Computed values

With r2SCAN + SOC, we obtain for hole-type charge carriers in chalcopyrite InCuTe₂ (remark: The undoped crystal's own electrons and holes change the coefficient by 10 μV/K or more up to 10¹⁸ per cm³ at 600 K and up to 10¹⁹ at 900 K, and the second set's often at heavier doping and lower temperature too. Those values, of which some even have their sign reversed, hang on the gap, and on giving electrons and holes the same relaxation time. r2SCAN usually makes a gap too narrow. HSE06 gives these bands a gap of 0.80 eV) a Seebeck coefficient at 300 K and a carrier concentration of 1e+18 cm⁻³ of 439 uV/K, a Seebeck coefficient at 300 K and a carrier concentration of 1e+19 cm⁻³ of 248 uV/K, a Seebeck coefficient at 300 K and a carrier concentration of 1e+20 cm⁻³ of 93 uV/K and a Seebeck coefficient at 300 K and a carrier concentration of 1e+21 cm⁻³ of 34 uV/K.